DFT results

## TeO$_2$ (tellurium(IV) oxide) (C2/c, No. 15)
r2SCAN+rVV10 results
elastic stiffness C46: 0.9 GPa

## NiAsF (P2$_1$, No. 4)
DFT-r2SCAN results
elastic stiffness C11: 152 GPa
elastic stiffness C12: 80.4 GPa
elastic stiffness C13: 64.2 GPa
elastic stiffness C22: 122 GPa
elastic stiffness C23: 78.7 GPa
elastic stiffness C33: 150 GPa